Calculated properties

Al₂BAs₃ (space group I4̄m2), lattice fixed to that of Al₂BP₃ by PET-OMAD-S (machine-learned potential) → frequency of the lowest Γ-point optical mode (negative values denote imaginary frequencies) 53.16 cm^-1
Sr₂SbCl (space group R3̄m) by PET-OMat-S (machine-learned potential) → frequency of the lowest Γ-point optical mode (negative values denote imaginary frequencies) 38.44 cm^-1
MgHg₂ZnTe₄ (space group P3m1) by HSE06 → frequency of the lowest Γ-point optical mode (negative values denote imaginary frequencies) 21.19 cm^-1
MgSnHg₂S₄ (space group I4̄2m) by PET-OMAD-S (machine-learned potential) → frequency of the lowest Γ-point optical mode (negative values denote imaginary frequencies) 14.33 cm^-1
Pd₃Si₂ (space group R3̄m) by PBEsol → frequency of the lowest Γ-point optical mode (negative values denote imaginary frequencies) 64.35 cm^-1
Ag2In2SeS3 (space group C2), +1.5% biaxial strain in the (001) plane, other dimensions held by PBEsol → frequency of the lowest Γ-point optical mode (negative values denote imaginary frequencies) 33.84 cm^-1
CaLaCoCu (space group Amm2), lattice fixed to that of CaLaIrCu by r2SCAN → frequency of the lowest Γ-point optical mode (negative values denote imaginary frequencies) 55.89 cm^-1
KCl (space group P6₃/mmc) by PET-OMat-S (machine-learned potential) → frequency of the lowest Γ-point optical mode (negative values denote imaginary frequencies) 58.24 cm^-1
Sc₂Co₂Al (space group Immm) by PBEsol → frequency of the lowest Γ-point optical mode (negative values denote imaginary frequencies) 143.2 cm^-1
MoCu₂Al (space group P4mm) by PBEsol → frequency of the lowest Γ-point optical mode (negative values denote imaginary frequencies) 137.6 cm^-1, phonon-limited basal-plane resistivity at 300 K 13.07 uOhm cm, c-axis resistivity due to electron-phonon scattering at 300 K 19.31 uOhm cm, electron-phonon coupling constant λ 0.382, electron mean free path (EMFP) at 300 K 9.165 nm
PbCl₂ (space group P2₁/m), (100) plane strained biaxially by +1.5%, remaining dimensions unchanged by r2SCAN → frequency of the lowest Γ-point optical mode (negative values denote imaginary frequencies) 35.47 cm^-1
CaPtAl (space group P6̄2m) by HSE06 → frequency of the lowest Γ-point optical mode (negative values denote imaginary frequencies) 72.68 cm^-1